Crystal	Space group	Functional	Remark	Total magnetic moment per formula unit [μB]
CoNaSe₃Ti	P2₁/m	r2SCAN	-	0.00
Ti2Cu3Si	P63/mmc	HSEsol	-	2.94
ReS₄V	P-3m1	PBE+D3(BJ)	another spin order may be lower	0.59
CaCrF₄	I4/mcm	PBEsol	-	0.00
Ba2GdInSe5	Cmc21	r2SCAN	-	7.00
Th7Sb6F10	P-6	r2SCAN	-	0.00
CaCo3(CO3)4	P1	r2SCAN+U	-	0.00
CaMn2Bi2	P-3m1	r2SCAN+rVV10	-	0.00
Cu₄HfTi	Cmmm	r2SCAN	-	0.00
C₂TiV	R-3m	PBEsol	-	0.00
Ge₂SeTe	R3m	r2SCAN+rVV10	-	0.00
AgCu₂Ni₃	P-3m1	MVS	another spin order may be lower	1.69